{"compound": "C13H10Cl2N2PdS", "space_group": "P-1", "method": "HSE", "calculated band gap [eV]": 2.3}
{"compound": "Ba2ThS4", "space_group": "Pbam", "method": "HSE", "calculated band gap [eV]": 3.4}
{"compound": "ScCoP", "space_group": "Pnma", "method": "r²SCAN+rVV10", "calculated band gap [eV]": 0.0}
{"compound": "CaZrV2O7", "space_group": "C2", "method": "HSE", "calculated band gap [eV]": 2.3}
{"compound": "RbS2AtO8", "space_group": "C2/m", "method": "HSE", "calculated band gap [eV]": 4.0}
{"compound": "AgAu4Zn8", "space_group": "Pmm2", "method": "r²SCAN", "calculated band gap [eV]": 0.0}
{"compound": "Ga4N3F3", "space_group": "Cm", "method": "GGA-PBEsol", "calculated band gap [eV]": 0.6}
{"compound": "GdTi0.5Sc0.5O3", "space_group": "Pnma", "system": "random alloy", "method": "HSE", "calculated band gap [eV]": 2.3}